{"compound": "Bi₂Te₂Se", "space_group": "C2/m, monoclinic", "method": "r2SCAN+D3(BJ)", "volume of the conventional unit cell (Z = 2) [Å³]": 329.8}
{"compound": "Pt₇CuGe₂", "space_group": "Cm, monoclinic", "method": "SevenNet-0 (machine-learned potential)", "volume of the conventional unit cell [Å³]": 329.2, "number of formula units Z": 2, "volume per atom [Å³]": 16.46}
{"compound": "NiPb₂Si₂O₇Br", "space_group": "P4bm, tetragonal", "method": "DFT-HSE06", "volume of the conventional unit cell (Z = 2) [Å³]": 379.6}
{"compound": "SrSiTaVO₈", "space_group": "P3, trigonal", "method": "DFT-r2SCAN", "volume of the conventional unit cell [Å³]": 168.9, "number of formula units Z": 1}
{"compound": "rhombohedral NbLiO₃", "space_group": "R3c, rhombohedral", "method": "DFT-PBEsol", "volume of the conventional unit cell (hexagonal axes) [Å³]": 315.6, "number of atoms in the cell": 30, "volume per atom [Å³]": 10.52}
{"compound": "clinopyroxene CoGeO₃", "method": "PET-OMat-S (machine-learned potential)", "volume of the conventional unit cell (40 atoms) [Å³]": 457.3, "volume per atom [Å³]": 11.43}
{"compound": "Sn3Si4C5Ge2", "space_group": "Cm", "method": "DFT-r2SCAN", "volume of the conventional unit cell [Å³]": 424.4, "number of formula units Z": 2, "volume per atom [Å³]": 15.16}
{"compound": "InGa₄P₂Bi₃", "space_group": "I4̄m2, tetragonal", "method": "DFT-PBEsol", "volume of the conventional unit cell (20 atoms) [Å³]": 555.6}
{"compound": "Pb₂HgICl₃", "space_group": "Cm, monoclinic", "method": "HISS", "volume of the conventional unit cell [Å³]": 557.4, "number of atoms in the cell": 14}
{"compound": "Be₄ZnS₅", "space_group": "Imm2, orthorhombic", "method": "DFT-HSE06", "volume of the conventional unit cell [Å³]": 306.6, "number of atoms in the cell": 20}
{"compound": "AuKF₆", "space_group": "R3̄, rhombohedral", "method": "DFT-r2SCAN", "volume of the conventional unit cell (hexagonal axes, 24 atoms) [Å³]": 350.2}
{"compound": "Cs2VAl2As4", "space_group": "P42/mcm", "method": "r2SCAN+rVV10", "volume of the conventional unit cell (18 atoms) [Å³]": 507.1}
{"compound": "In₂ScN₃", "space_group": "Cmc2₁, orthorhombic", "method": "DFT-PBE", "volume of the conventional unit cell (24 atoms) [Å³]": 371.4}
{"compound": "Cd₃S₂Se", "space_group": "R3m, rhombohedral", "method": "DFT (LDA)", "volume of the conventional unit cell (hexagonal axes) [Å³]": 457.6, "number of atoms in the cell": 18, "volume per atom [Å³]": 25.42}
{"compound": "Ti₈CaS₁₆", "space_group": "P3̄m1, trigonal", "method": "r2SCAN+rVV10", "volume of the conventional unit cell (Z = 1) [Å³]": 505.2}
{"compound": "Zr3AuAl3Si2", "space_group": "P-62m", "method": "DFT (LDA)", "volume of the conventional unit cell [Å³]": 150.8, "number of atoms in the cell": 9, "volume per atom [Å³]": 16.75}
{"compound": "HfTiLi2", "space_group": "P4mm", "method": "MACE-MPA-0 (machine-learned potential)", "volume of the conventional unit cell [Å³]": 78.34, "number of formula units Z": 1}
{"compound": "chalcopyrite CuGaS2", "space_group": "I-42d", "method": "BEEF-vdW", "volume of the conventional unit cell [Å³]": 312.6, "number of atoms in the cell": 16}
{"compound": "GaSCl", "space_group": "Pnnm, orthorhombic", "method": "HSE06+D3", "volume of the conventional unit cell (12 atoms) [Å³]": 280.0, "volume per atom [Å³]": 23.33}
{"compound": "PdSi", "space_group": "Cmcm, orthorhombic", "method": "PET-MAD-S 1.6 (machine-learned potential)", "volume of the conventional unit cell (Z = 4) [Å³]": 127.0}
{"compound": "SnKSb", "space_group": "P6₃mc, hexagonal", "method": "DFT-r2SCAN", "volume of the conventional unit cell (6 atoms) [Å³]": 220.7, "volume per atom [Å³]": 36.79}
{"compound": "B1 LiBr", "method": "B3LYP", "volume of the conventional unit cell [Å³]": 172.8, "number of atoms in the cell": 8}
{"compound": "RhKO₂", "space_group": "Fd3̄m, cubic", "method": "DFT-r2SCAN", "volume of the conventional unit cell [Å³]": 791.7, "number of atoms in the cell": 64}
{"compound": "CeNaP₂Se₆", "space_group": "P2₁/c, monoclinic", "method": "SCAN", "volume of the conventional unit cell (Z = 4) [Å³]": 1030}
{"compound": "AlGd₃O₆", "space_group": "Cmc2₁, orthorhombic", "method": "DFT-r2SCAN", "volume of the conventional unit cell (40 atoms) [Å³]": 545.2}
{"compound": "Co₂RhTa", "space_group": "P4/mmm, tetragonal", "method": "DFT-PBEsol", "volume of the conventional unit cell (Z = 1) [Å³]": 50.00}
{"compound": "Ni₂VScSb₂", "space_group": "I4̄2d, tetragonal", "method": "DFT-r2SCAN", "volume of the conventional unit cell [Å³]": 429.6, "number of atoms in the cell": 24}
{"compound": "NiMg₃Sc₄", "space_group": "P4/mmm, tetragonal", "method": "DFT-r2SCAN", "volume of the conventional unit cell [Å³]": 171.6, "number of formula units Z": 1}
{"compound": "Pb₃O₅S", "space_group": "Cmc2₁, orthorhombic", "method": "r2SCAN+rVV10", "volume of the conventional unit cell (36 atoms) [Å³]": 618.8}
{"compound": "SiC₂N₆H₁₂F₆", "space_group": "C2/m, monoclinic", "method": "r2SCAN+D4", "volume of the conventional unit cell [Å³]": 488.2, "number of formula units Z": 2}
{"compound": "Ta5Ge3", "space_group": "I4/mcm", "method": "DFT-r2SCAN", "volume of the conventional unit cell [Å³]": 528.0, "number of atoms in the cell": 32}
{"compound": "Li2AlO2F", "space_group": "P-3m1", "method": "DFT (LDA)", "volume of the conventional unit cell [Å³]": 46.80, "number of atoms in the cell": 6}